Calculated properties

Within HSE06, interstitial O in amorphous GeO2 (remark: this method missed its lab check; a learned potential made the glass; only 3 of 6 sites gave a value) is found to have a standard deviation over sites of the vertical level above valence band (charge 0 to +1) of 0.16 eV. Within HSE06, Nb incorporated on the Si site in a-Si₃₃.₃₃O₆₆.₆₇ (remark: this method missed its lab check; a learned potential made the glass; HSE06 spreads holes too much in silica) is found to have a standard deviation over sites of the vertical level above valence band (charge +1 to 0) of 0.17 eV, a standard deviation over sites of the vertical level above valence band (charge 0 to +1) of 0.23 eV and a standard deviation over sites of the vertical level above valence band (charge -1 to 0) of 1.47 eV. P incorporated on the N site in a-Si₄₂.₈₆N₅₇.₁₄ was studied in HSE06 (remark: this method missed its lab check in oxides; a learned potential made the glass), where its standard deviation over sites of the vertical level above valence band (charge +1 to 0) equals 0.57 eV. Ir on La's site in amorphous La2O3 was studied in HSE06 (remark: this method missed its lab check; a learned potential made the glass), where its standard deviation over sites of the vertical level above valence band (charge +2 to +1) equals 0.20 eV, its standard deviation over sites of the vertical level above valence band (charge +1 to +2) equals 0.15 eV, its standard deviation over sites of the vertical level above valence band (charge +1 to 0) equals 0.25 eV, its standard deviation over sites of the vertical level above valence band (charge 0 to +1) equals 0.39 eV, its standard deviation over sites of the vertical level above valence band (charge -1 to 0) equals 0.25 eV and its standard deviation over sites of the vertical level above valence band (charge -1 to -2) equals 0.23 eV. Within HSE06, interstitial N in amorphous Si4O5N2 (remark: this method missed its lab check in oxides; a learned potential made the glass; HSE06 spreads holes too much in silica) is found to have a standard deviation over sites of the vertical level above valence band (charge +1 to 0) of 0.39 eV, a standard deviation over sites of the vertical level above valence band (charge 0 to -1) of 0.64 eV and a standard deviation over sites of the vertical level above valence band (charge -1 to 0) of 0.58 eV. Within HSE06, N on O's site in amorphous HfAl2O5 (remark: this method missed its lab check; a learned potential made the glass) is found to have a standard deviation over sites of the vertical level above valence band (charge 0 to -1) of 0.29 eV and a standard deviation over sites of the vertical level above valence band (charge -1 to 0) of 0.41 eV.